O4TiV2 (space group Fd-3m), start: r²SCAN
functional: DFT (r2SCAN)
starting DFT (r2SCAN) gap for G0W0: 0.82 eV